Simulation summary

Ba-Cu-Al compound Ba2CuAl (space group R3m) by r2SCAN+rVV10 => unit cell volume (hexagonal axes) 461.0 Å³, number of atoms in the cell 12
InGeO3 (space group P-31m) by r²SCAN => unit cell volume (10 atoms) 145.8 Å³, volume per atom 14.58 Å³
kesterite-type CZTSe by PET-OMat-S+D3(BJ) (machine-learned potential) => unit cell volume (16 atoms) 365.8 Å³
TaSCl3 (space group P-42_1m) by r2SCAN+rVV10 => unit cell volume (20 atoms) 511.8 Å³
Y2O3 (yttria) (space group R-3) by r²SCAN => unit cell volume (hexagonal axes) 899.4 Å³, number of formula units Z 12, volume per atom 14.99 Å³
V4CP2 (space group P-62m) by r²SCAN => unit cell volume (Z = 3) 245.7 Å³, volume per atom 11.70 Å³
MnPt3O6 (space group Cmmm) by HISS (remark: not the ground state) => unit cell volume (20 atoms) 222.8 Å³
InAlP2 (space group P3m1) by PBEsol+D3(BJ) => unit cell volume 90.29 Å³, number of atoms in the cell 4, volume per atom 22.57 Å³
alpha-Bi2SeO5 by SevenNet-l3i5+D3(BJ) (machine-learned potential) => unit cell volume (Z = 8) 1021 Å³
Au-Ag compound Au2Ag3 (space group C2/m) by HSE06 => unit cell volume 176.0 Å³, number of formula units Z 2
In3AsN2 (space group Cmc21) by MACE-MPA-0 (machine-learned potential) => unit cell volume 466.4 Å³, number of atoms in the cell 24
Ca-Cd-Sn compound CaCdSn (space group P6_3/mmc) by HSE06 => unit cell volume 163.9 Å³, number of formula units Z 2, volume per atom 27.31 Å³
zirconium tungsten nitride ZrW2N3 (space group I4/mmm) by PET-OMat-S (machine-learned potential) => unit cell volume (Z = 2) 130.6 Å³
KB3H3 (space group Fm-3m) by PET-OMat-S (machine-learned potential) => unit cell volume 714.5 Å³, number of atoms in the cell 56
Ba-Ca-Zn compound BaCa3Zn2 (space group C2/m) by r²SCAN => unit cell volume 861.4 Å³, number of formula units Z 4
Ga2Ge3S3Te3 (space group R3m) by r2SCAN+rVV10 => unit cell volume (hexagonal axes, 33 atoms) 769.5 Å³, volume per atom 23.32 Å³
rhodium gallium germanide Rh4GaGe3 (space group R3) by PBEsol => unit cell volume (hexagonal axes) 337.7 Å³, number of atoms in the cell 24, volume per atom 14.07 Å³
strontium bismuth oxide Sr3Bi4O9 (space group P3) by r2SCAN+rVV10 => unit cell volume 276.5 Å³, number of formula units Z 1
Ba10Gd2Y3Cu15O35 (space group P2/m) by r²SCAN => unit cell volume (Z = 1) 863.2 Å³
RbNaLaTaO5 (space group P4/nmm) by r2SCANh => unit cell volume (18 atoms) 282.2 Å³
post-titanite CaGe2O5 by rigid-ion Morse (force field) => unit cell volume 353.2 Å³, number of atoms in the cell 32
Fe-Co-In-Ga compound Fe4Co8InGa3 (space group Pm-3m) by PET-OMat-S (machine-learned potential) => unit cell volume 193.6 Å³, number of formula units Z 1
NaB2P2 (space group P-3m1) by r²SCAN => unit cell volume (5 atoms) 69.20 Å³
Th-Pt-Hg compound ThPtHg2 (space group F-43m) by r²SCAN => unit cell volume 362.4 Å³, number of formula units Z 4, volume per atom 22.65 Å³
indium hafnium nitride InHf4N3 (space group P6_3/mmc) by r²SCAN => unit cell volume (Z = 2) 226.1 Å³, volume per atom 14.13 Å³
W3Si4N9 (space group P-6m2) by PBE => unit cell volume (Z = 1) 181.3 Å³, volume per atom 11.33 Å³
Rh-Co compound RhCo (space group R-3m) by LDA (remark: doubtful) => unit cell volume (hexagonal axes) 70.59 Å³, number of atoms in the cell 6
Y2Al3BN6 (space group P3m1) by MACE-MPA-0 (machine-learned potential) => unit cell volume 150.3 Å³, number of atoms in the cell 12
CaCdAsH (space group P63mc) by GAM => unit cell volume 175.1 Å³, number of formula units Z 2
NaFeAs (sodium iron arsenide) (space group P4/nmm) by PET-OMAD-S (machine-learned potential) => unit cell volume (Z = 2) 102.9 Å³
marcasite-type ruthenium diarsenide (space group Pnnm) by HSE06+D3 => unit cell volume 95.52 Å³, number of formula units Z 2
Mo-Pd-Pt compound Mo2Pd4Pt3 (space group P-1) by r²SCAN => unit cell volume 135.1 Å³, number of atoms in the cell 9